Rh2O3(II)-type alumina, free holes; r2SCAN + SOC; Seebeck coefficient at 600 K and a carrier concentration of 1e+18 cm⁻³: 812 uV/K; Seebeck coefficient at 600 K and a carrier concentration of 1e+19 cm⁻³: 614 uV/K; Seebeck coefficient at 600 K and a carrier concentration of 1e+20 cm⁻³: 418 uV/K; Seebeck coefficient at 600 K and a carrier concentration of 1e+21 cm⁻³: 241 uV/K
Ba3SrO4 (Cmmm), electron carriers; HSE06 + SOC; Seebeck coefficient at 600 K and a carrier concentration of 1e+18 cm⁻³: -591 uV/K; Seebeck coefficient at 600 K and a carrier concentration of 1e+19 cm⁻³: -394 uV/K; Seebeck coefficient at 600 K and a carrier concentration of 1e+20 cm⁻³: -210 uV/K; Seebeck coefficient at 600 K and a carrier concentration of 1e+21 cm⁻³: -71 uV/K
AgAsSe3F6 (C2/m), electron carriers; r2SCAN + SOC; Seebeck coefficient at 600 K and a carrier concentration of 1e+18 cm⁻³: -674 uV/K; Seebeck coefficient at 600 K and a carrier concentration of 1e+19 cm⁻³: -475 uV/K; Seebeck coefficient at 600 K and a carrier concentration of 1e+20 cm⁻³: -280 uV/K; Seebeck coefficient at 600 K and a carrier concentration of 1e+21 cm⁻³: -102 uV/K
barium tellurite (P21/m), electron carriers; HSE06 + SOC; Seebeck coefficient at 600 K and a carrier concentration of 1e+18 cm⁻³: -708 uV/K; Seebeck coefficient at 600 K and a carrier concentration of 1e+19 cm⁻³: -510 uV/K; Seebeck coefficient at 600 K and a carrier concentration of 1e+20 cm⁻³: -311 uV/K; Seebeck coefficient at 600 K and a carrier concentration of 1e+21 cm⁻³: -113 uV/K